According to r2SCAN with HSE06 band edges, an Er atom occupying a Dy lattice site in DyPS4 (I4_1/acd, no. 142) (Wyckoff position 8b at (0, 0.25, 0.12), most favourable chemical potential limit for the defect) (remark: further charges may be stable) has an E$_{form}$ (E$_{F}$ at midgap) of 0.08 eV.
According to r2SCAN with HSE06 band edges, the Li$_{\mathrm{Sr}}$ defect in Zr$_{7}$Sr$_{2}$O$_{16}$ (R$\bar{3}$, #148) (in the growth that favours it most) has an E$_{form}$ (E$_{F}$ at midgap) of 0.50 eV.
According to r2SCAN+rVV10 with HSE06 band edges, Pd vacancy in Rb2Pd3Se4 (Fddd) (site 8a at 0.12 0.12 0.12, in the growth that favours it most) has an E$_{form}$ (E$_{F}$ at midgap) of 1.17 eV.
According to r2SCAN with HSE06 band edges, Cl on O's site in Na2CaZrSi2O7F2 (P21/c) (site 4e at 0.13 0.52 0.23, in the growth that favours it most) (remark: further charges may be stable) has an E$_{form}$ (E$_{F}$ at midgap) of 1.30 eV.
At the r2SCAN+rVV10 with HSE06 band edges level, the Sn$_{\mathrm{In}}$ defect in In$_{2}$MoO$_{10}$Te$_{2}$ (P2$_{1}$/c, #14) (site 4e at 0.18 0.74 0.13, in the growth that favours it most) shows an E$_{form}$ (E$_{F}$ at midgap) of 0.18 eV.
According to r2SCAN with HSE06 band edges, the Zn$_{\mathrm{Ag}}$ defect in wurtzite-stannite ZnAg$_{2}$SiS$_{4}$ (in the growth that favours it most) has an E$_{form}$ (E$_{F}$ at midgap) of 0.95 eV.
At the r2SCAN with HSE06 band edges level, the H$_{\mathrm{i}}$ defect in ordered Ga$_{0.75}$Al$_{0.25}$N (Pm, #6) (in the growth that favours it most) shows an E$_{form}$ (E$_{F}$ at midgap) of 2.03 eV.
At the r2SCAN+rVV10 with HSE06 band edges level, a N atom occupying a Te lattice site in AgCuAl2Te4 (silver copper aluminum telluride) (I-4, no. 82) (at the allowed chemical potentials that minimize its formation energy) shows an E$_{form}$ (E$_{F}$ at midgap) of 2.37 eV.
According to r2SCAN with HSE06 band edges, the Sc$_{\mathrm{Ga}}$ defect in GaScSr$_{2}$S$_{5}$ (Cmc2$_{1}$, #36) (in the growth that favours it most) (remark: further charges may be stable) has an E$_{form}$ (E$_{F}$ at midgap) of 0.51 eV.
According to r2SCAN+rVV10 with HSE06 band edges, the N$_{\mathrm{Se}}$ defect in ZnCd$_{2}$Se$_{3}$ (Imm2, #44) (site 2b at 0 0.5 0.72, in the growth that favours it most) (remark: further charges may be stable) has an E$_{form}$ (E$_{F}$ at midgap) of 2.51 eV.
According to r2SCAN with HSE06 band edges, the V$_{\mathrm{Be}}$ defect in BeNa$_{2}$SiO$_{4}$ (P2$_{1}$/c, #14) (in the growth that favours it most) has an E$_{form}$ (E$_{F}$ at midgap) of 1.85 eV.
At the r2SCAN with HSE06 band edges level, Ho vacancy in PrHo3S6 (P21/m) (site 2e at 0.44 0.25 0.33, in the growth that favours it most) (remark: further charges may be stable) shows an E$_{form}$ (E$_{F}$ at midgap) of 2.28 eV.
According to r2SCAN+rVV10 with HSE06 band edges, the V$_{\mathrm{Cu}}$ defect in CuYTe$_{2}$ (P3m1, #156) (in the growth that favours it most) has an E$_{form}$ (E$_{F}$ at midgap) of -0.36 eV.
At the r2SCAN+rVV10 with HSE06 band edges level, the Se$_{\mathrm{i}}$ defect in Ba$_{3}$P$_{2}$Se$_{8}$ (P2$_{1}$/c, #14) (in the growth that favours it most) shows an E$_{form}$ (E$_{F}$ at midgap) of 1.06 eV.
According to r2SCAN with HSE06 band edges, the Cl$_{\mathrm{S}}$ defect in Cu$_{3}$Ag$_{3}$P$_{2}$S$_{8}$ (P1, #1) (site 1a at 0.4 0.5 0.78, in the growth that favours it most) has an E$_{form}$ (E$_{F}$ at midgap) of 1.25 eV.
At the r2SCAN with HSE06 band edges level, the H$_{\mathrm{i}}$ defect in Zn$_{3}$CaO$_{4}$ (Cm, #8) (in the growth that favours it most) shows an E$_{form}$ (E$_{F}$ at midgap) of -0.10 eV.